Simulation summary

| formula | space group | method | shortest Gd–O bond length [Å] | shortest Ba–O bond length [Å] | shortest Gd–Br bond length [Å] |
|---|---|---|---|---|---|
| Ba2GdO3Br | P4/nmm, No. 129 | r2SCAN | 2.18 | 2.47 | 3.25 |